Computed values

[PBEsol+DMFT] tetragonal HfZr2NbN4 (I4/mmm, no. 139): Sommerfeld coefficient γ = 7.728 mJ/(mol K²)